r²SCAN gives RuP₃O₉ (C2/c) a 44 component of the elastic stiffness tensor in Voigt notation of 38.9 GPa, a 55 component of the elastic stiffness tensor in Voigt notation of 61.3 GPa, a 66 component of the elastic stiffness tensor in Voigt notation of 55.3 GPa, a 15 component of the elastic stiffness tensor in Voigt notation of -12.2 GPa, a 25 component of the elastic stiffness tensor in Voigt notation of 18.3 GPa and a 35 component of the elastic stiffness tensor in Voigt notation of 12.1 GPa.
r2SCAN+U gives Ni₃₄Mn₃O₄₀ (I4/mmm) a r2SCAN+U BTE phonon MFP at 50% thermal conductivity accumulation at 300 K of 162.9 nm and a relative weight of four-phonon processes in the scattering of heat-conducting phonons at 300 K (r2SCAN+U Boltzmann transport) of 3.7 %.
vdW-DF2 predicts that Au₂SiSe₂S (Cmc2₁) has a directionally averaged hole effective mass (harmonic mean) of 0.886 m0.
r2SCAN+SOC predicts that electron carriers in ordered Ba₀.₅Sr₁.₅Ge (Pmc2₁) (remark: The undoped crystal's own electrons and holes change the coefficient by 10 μV/K or more up to 10¹⁸ per cm³ at 600 K and up to 10¹⁹ at 900 K, and the second set's often at heavier doping and lower temperature too. Those values hang on the gap, and on giving electrons and holes the same relaxation time. r2SCAN usually makes a gap too narrow. HSE06 gives these bands a gap of 0.54 eV) has an absolute Seebeck coefficient S(T = 300 K) at doping level N = 1e+18 cm⁻³ of -321 μV K⁻¹, an absolute Seebeck coefficient S(T = 300 K) at doping level N = 1e+19 cm⁻³ of -145 μV K⁻¹ and an absolute Seebeck coefficient S(T = 300 K) at doping level N = 1e+20 cm⁻³ of -46 μV K⁻¹.
r²SCAN gives Mg3Pt2Hg (P4/mmm) an average net Bader charge per Mg atom of 1.61 e, an average net Bader charge per Pt atom of -1.87 e and an average net Bader charge per Hg atom of -1.08 e.
r²SCAN gives Ca₂Ti₂O₅Se₂ (C2/m) an electron Fröhlich coupling constant of 1.81, an electron-polaron binding energy Eb of 116 meV and a m*_pol (electron) of 0.69 m0.
r²SCAN gives LaCePd₆ (P4/mmm) a La 5d PDOS per atom integrated over occupied states of 2.2, a La 5d-band center vs. EF (occupied states) of -3.09 eV, a La 4f PDOS per atom integrated over occupied states of 0.2, a La 4f-band center vs. EF (occupied states) of -2.68 eV, a Ce 5d PDOS per atom integrated over occupied states of 2.4 and a Ce 5d-band center vs. EF (occupied states) of -3.27 eV.
r2SCAN+D4 predicts that SrCaCdAsSb (Cmc2₁) (ε_[100] = -1%, uniaxial) has a theoretical smallest direct gap of 0.915 eV.